1. triclinic C14H18N12NiO8 in P-1: r2SCAN+rVV10 shifted to the HSE06 gap refractive index at 589 nm in a direction 28° from the a axis 1.52, n at 589 nm along the indicatrix axis 24° from the crystallographic c axis 1.75, refractive index at 589 nm for light polarized at 30° to b 1.92
2. trigonal CdMnTeO6 in P-31c: r2SCAN+U shifted to the HSE06 gap refractive index perpendicular to the c axis at 589 nm 2.26, nc(589 nm) 2.07
3. tetragonal NaBiWMoO8 in I-4: r2SCAN shifted to the HSE06 gap refractive index perpendicular to the c axis at 589 nm 2.31, nc(589 nm) 2.19
4. monoclinic Li3ReH8 in Cm: r2SCAN shifted to the HSE06 gap refractive index at 589 nm in a direction 17° from the a axis 1.93, n at 589 nm along the indicatrix axis 21° from the crystallographic c axis 1.96, refractive index along the b axis at 589 nm 1.97
5. monoclinic C12H12ClNO5 in P2_1: r2SCAN+rVV10 shifted to the HSE06 gap refractive index at 589 nm in a direction 50° from the a axis 1.67, refractive index along the b axis at 589 nm 1.72, n at 589 nm along the indicatrix axis 36° from the crystallographic c axis 1.80
6. monoclinic Tl3ErSc2Se6 in C2/m: r2SCAN+rVV10 shifted to the HSE06 gap refractive index na at 589 nm 3.15, refractive index along the b axis at 589 nm 3.16, index of refraction at 589 nm for light polarized perpendicular to the ab-plane 3.39
7. monoclinic ordered CuTe0.5S1.5 in Cc: r2SCAN shifted to the HSE06 gap n at 589 nm along the indicatrix axis 13° from the crystallographic c axis 3.79, refractive index along the b axis at 589 nm 4.36, refractive index at 589 nm in a direction 31° from the a axis 4.43
8. orthorhombic K2PbGeO4 in Pmn2_1: r2SCAN shifted to the HSE06 gap refractive index na at 589 nm 1.91, refractive index along the b axis at 589 nm 1.84, nc(589 nm) 1.86
9. monoclinic Tm2OS2 in P2_1/c: r2SCAN shifted to the HSE06 gap refractive index at 589 nm in a direction 48° from the a axis 2.41, n at 589 nm along the indicatrix axis 39° from the crystallographic c axis 2.48, refractive index along the b axis at 589 nm 2.49
10. orthorhombic Mg14FeVO16 in Pmmm: r2SCAN+U shifted to the HSE06 gap refractive index na at 589 nm 1.79, refractive index along the b axis at 589 nm 1.83, nc(589 nm) 1.77
11. monoclinic ThB2O5 in C2/c: r2SCAN shifted to the HSE06 gap n at 589 nm along the indicatrix axis 34° from the crystallographic c axis 1.72, refractive index along the b axis at 589 nm 1.73, refractive index at 589 nm in a direction 22° from the a axis 1.78; vs measured: ThB2O5 (phase not stated): refractive index 1.75 (at 589 nm, middle principal value)
12. monoclinic K3CuPd2F9 in C2/m: r2SCAN shifted to the HSE06 gap refractive index at 589 nm in a direction 31° from the a axis 1.90, refractive index along the b axis at 589 nm 1.96, n at 589 nm along the indicatrix axis 33° from the crystallographic c axis 1.97
13. AgOCN in P21/m: r2SCAN+rVV10 shifted to the HSE06 gap refractive index at 589 nm in a direction 23° from the a axis 1.74, refractive index along the b axis at 589 nm 1.80, n at 589 nm along the indicatrix axis 20° from the crystallographic c axis 2.21
14. rhombohedral Ca7SBr12 in R-3: r2SCAN+rVV10 shifted to the HSE06 gap refractive index perpendicular to the c axis at 589 nm 1.81, nc(589 nm) 1.82
15. triclinic C5H12MnN2O9 in P-1: r2SCAN+U+rVV10 shifted to the HSE06 gap refractive index at 589 nm for light polarized at 27° to b 1.46, refractive index at 589 nm in a direction 25° from the a axis 1.72, n at 589 nm along the indicatrix axis 19° from the crystallographic c axis 1.74
16. Cs2SrU3Se8 in R3m: r2SCAN+rVV10 shifted to the HSE06 gap refractive index perpendicular to the c axis at 589 nm 2.74, nc(589 nm) 1.98
17. trigonal CsBiGeI6 in P312: r2SCAN+rVV10 shifted to the HSE06 gap refractive index perpendicular to the c axis at 589 nm 2.49, nc(589 nm) 2.39
18. triclinic MgFeAlCr3O8 in P1: r2SCAN+U shifted to the HSE06 gap n at 589 nm along the indicatrix axis 30° from the crystallographic c axis 2.05, refractive index at 589 nm for light polarized at 31° to b 2.09, refractive index at 589 nm in a direction 33° from the a axis 2.09
19. GeBi2Po4 in R-3m: r2SCAN+rVV10 shifted to the HSE06 gap refractive index perpendicular to the c axis at 589 nm 2.41, nc(589 nm) 2.96
20. triclinic C16H14CdN6S4 in P-1: r2SCAN+rVV10 shifted to the HSE06 gap n at 589 nm along the indicatrix axis 24° from the crystallographic c axis 1.76, refractive index at 589 nm for light polarized at 41° to b 1.79, refractive index at 589 nm in a direction 28° from the a axis 2.07
21. orthorhombic MnP4O12 in Pbcn: r2SCAN+U shifted to the HSE06 gap refractive index na at 589 nm 1.79, refractive index along the b axis at 589 nm 1.75, nc(589 nm) 1.91
22. monoclinic TlEuW2O8 in C2/c: r2SCAN shifted to the HSE06 gap n at 589 nm along the indicatrix axis 17° from the crystallographic c axis 2.17, refractive index at 589 nm in a direction 24° from the a axis 2.22, refractive index along the b axis at 589 nm 2.28
23. rhombohedral BaCm(CO3)2F in R-3m: r2SCAN shifted to the HSE06 gap refractive index perpendicular to the c axis at 589 nm 1.79, nc(589 nm) 1.65
24. Na2Co2(C2O4)3·2H2O in P21/c: r2SCAN+U+rVV10 shifted to the HSE06 gap n at 589 nm along the indicatrix axis 8° from the crystallographic c axis 1.53, refractive index along the b axis at 589 nm 1.66, refractive index nearly perpendicular to (100) at a wavelength of 589 nm 1.70
25. monoclinic MnGa2MoO6 in C2/c: r2SCAN+U shifted to the HSE06 gap refractive index along the b axis at 589 nm 2.08, refractive index at 589 nm in a direction 28° from the a axis 2.12, n at 589 nm along the indicatrix axis 37° from the crystallographic c axis 2.56
26. monoclinic Na3Mn3GeO8 in C2/m: r2SCAN+U shifted to the HSE06 gap refractive index at 589 nm in a direction 58° from the a axis 1.76, n at 589 nm along the indicatrix axis 26° from the crystallographic c axis 1.98, refractive index n for 589 nm light polarised nearly perpendicular to (010) 2.14
27. SrZn(CO3)2 in R-3: r2SCAN shifted to the HSE06 gap refractive index perpendicular to the c axis at 589 nm 1.75, nc(589 nm) 1.56
28. rhombohedral Rb4DyHo3Se8 in R-3m: r2SCAN+rVV10 shifted to the HSE06 gap refractive index perpendicular to the c axis at 589 nm 2.46, nc(589 nm) 2.32
29. monoclinic La3WO7 in P2_1/m: r2SCAN+U shifted to the HSE06 gap n(589 nm) nearly ⊥ ab 2.21, refractive index at 589 nm in a direction 9° from the a axis 2.29, refractive index along the b axis at 589 nm 2.39
30. orthorhombic CdSnP14 in Pnma: r2SCAN shifted to the HSE06 gap refractive index na at 589 nm 3.20, refractive index along the b axis at 589 nm 3.72, nc(589 nm) 3.45
31. RaGeTeO6 in P-6c2: r2SCAN shifted to the HSE06 gap refractive index perpendicular to the c axis at 589 nm 1.83, nc(589 nm) 1.81
32. monoclinic C20H18FeO in P2_1: r2SCAN+rVV10 shifted to the HSE06 gap n at 589 nm along the indicatrix axis 11° from the crystallographic c axis 1.71, refractive index along the b axis at 589 nm 1.83, refractive index at 589 nm in a direction 21° from the a axis 1.90